Calculations on Ba₂CaMnO₆ (No. 225) with HSE06 (remark: another spin order may be lower) yield a total spin moment of 1.0 μB/formula unit.
With r2SCAN, we obtain for Ni3Ga4 (Ia-3d) a total spin moment of 0.00 μB per formula unit.
Calculations on RbPt₂CdIn (No. 119) with r2SCAN yield a net moment of 0.00 μB/formula unit.
Calculations on Cs₂Ag₂IBr₃ (No. 51) with r²SCAN+rVV10 yield a net magnetic moment of 0.00 μB per formula unit.